{"compound": "BaPt₂As₂ (barium platinum arsenide)", "space_group": "I4/mmm, #139", "method": "DFT (r2SCAN)", "unit cell volume (20 atoms) [Å³]": 420.4}
{"compound": "FrScO₂ (francium scandium oxide)", "space_group": "I4̄2d, #122", "method": "PET-MAD-S 1.6+D3(BJ) (machine-learned potential)", "conventional cell volume (Z = 4) [Å³]": 341.7}
{"compound": "Y-Au compound YAu", "space_group": "P6₃/mmc, #194", "method": "DFT (LDA)", "volume of the unit cell (Z = 2) [Å³]": 97.00, "volume per atom [Å³]": 24.25}
{"compound": "zinc tin nitride (ZnSnN₂)", "space_group": "Ima2, #46", "method": "DFT (LDA)", "unit cell volume [Å³]": 262.1, "number of formula units Z": 4}
{"compound": "SbO₃H", "space_group": "P2₁/c, #14", "method": "DFT (r2SCAN)", "unit-cell volume [Å³]": 226.6, "number of formula units Z": 4}
{"compound": "RuCo₃Ni₄Ge₄ (ruthenium cobalt nickel germanide)", "space_group": "P3m1, #156", "method": "PET-OMat-S (machine-learned potential)", "cell volume V [Å³]": 145.1, "number of formula units Z": 1, "volume per atom [Å³]": 12.09}
{"compound": "Hf₂ZrTiO₈ (hafnium zirconium titanium oxide)", "space_group": "I4̄2m, #121", "method": "MACE-MPA-0 (machine-learned potential)", "unit cell volume (24 atoms) [Å³]": 269.3, "volume per atom [Å³]": 11.22}
{"compound": "In₄AsSb₃", "space_group": "P3m1, #156", "method": "mBEEF", "unit cell volume (8 atoms) [Å³]": 267.6}
{"compound": "Ru-Cu-Al compound RuCu₃Al₈", "space_group": "C2, #5", "method": "MACE-MPA-0 (machine-learned potential)", "cell volume V (24 atoms) [Å³]": 363.3}
{"compound": "Co₄AlS₈ (cobalt aluminum sulfide)", "space_group": "F4̄3m, #216", "method": "DFT (r2SCAN)", "unit-cell volume [Å³]": 865.8, "number of formula units Z": 4}
{"compound": "Nd₃TaO₇ (neodymium tantalum oxide)", "space_group": "C222₁, #20", "method": "DFT-PBEsol", "unit-cell volume [Å³]": 636.2, "number of atoms in the cell": 44}
{"compound": "pseudo-hollandite Cr₅TlSe₈", "method": "rev-vdW-DF2", "volume of the conventional unit cell (Z = 2) [Å³]": 572.6, "volume per atom [Å³]": 20.45}
{"compound": "V₃CAs", "space_group": "Cmcm, #63", "method": "DFT (r2SCAN)", "cell volume V (20 atoms) [Å³]": 239.6}
{"compound": "LiCa7Ge3H3", "space_group": "Pnma", "method": "DFT (r2SCAN)", "conventional cell volume (56 atoms) [Å³]": 1175}
{"compound": "Ta-W-Ir compound TaWIr₆", "space_group": "P6̄m2, #187", "method": "DFT (r2SCAN)", "cell volume V (Z = 1) [Å³]": 117.0, "volume per atom [Å³]": 14.62}
{"compound": "SiC", "space_group": "P-6m2", "method": "DFT (LDA)", "unit cell volume (4 atoms) [Å³]": 51.71}